First-principles data

Formula, Symmetry, Theory, "m*_DOS,e (HSE06) [m0]"
strontium arsenate, #166, "HSE06 with spin-orbit coupling where it matters, at 300 K", 0.41